Simulation summary

GeO₅SnSr in C2/c, monoclinic, wavelength: 589 / HSE06 with independent particles, at 589 nm / refractive index at 589 nm, if that lies below the direct gap, on HSE06's bands: 1.80 / birefringence at 589 nm, if that lies below the direct gap, on HSE06's bands: 0.036